First-principles data

We ran DFT-HSE06 on CuHgInTe3 (space group Cm) and found that its total magnetic moment per formula unit is 0.00 μB.
When BaNi12B6 (space group R-3m) is calculated with DFT-r2SCAN, the total magnetic moment is 0.00 μB/formula unit.
When KPtC3Sb (space group P-3m1) is calculated with DFT-r2SCAN, the magnetic moment per formula unit is 0.00 μB.
When Ca23CuSn4O32 (space group Amm2) is calculated with r2SCANh (remark: the magnetic order is undecided), the total magnetic moment is 1.00 μB per formula unit.
We ran DFT-PBEsol on ZrTi2N3 (space group P-62c) (remark: another spin order may be lower) and found that its net moment is 1.11 μB/formula unit.
When SrTiF6 (space group R-3m) is calculated with DFT-r2SCAN, the net moment is 0.00 μB/formula unit.
When Rb4NaVWO4F8 (space group Pmm2) is calculated with r2SCAN+rVV10, the total spin moment is 0.00 μB per formula unit.
When ScAlAc2O6 (space group Fm-3m) is calculated with DFT-PBE, the net magnetic moment is 0.00 μB per formula unit.
When Cs2InBi (space group I41cd) is calculated with r2SCAN+rVV10, the total magnetic moment per formula unit is 0.00 μB.
We ran r2SCAN+rVV10 on LiInF4 (space group Pbcn) and found that its magnetic moment is 0.00 μB per formula unit.
We ran DFT-r2SCAN on MoAlB MAB phase (space group Cmcm) and found that its net magnetic moment is 0.00 μB per formula unit.
When Ba3MoN4 (space group Pbca) is calculated with DFT-r2SCAN, the total magnetic moment is 0.00 μB per formula unit.
We ran DFT-r2SCAN on HfSiO (space group P4/nmm) and found that its net magnetic moment is 0.00 μB per formula unit.
We ran DFT-r2SCAN on Cu2NiS3 (space group Cc) and found that its total magnetic moment is 0.00 μB per formula unit.
When HfGeF8 (space group P6222) is calculated with r2SCAN+rVV10, the net moment is 0.00 μB/formula unit.
When AgNi2Co3 (space group P4/mmm) is calculated with DFT-HSE06 (remark: another spin order may be lower), the magnetic moment is 7.70 μB/formula unit.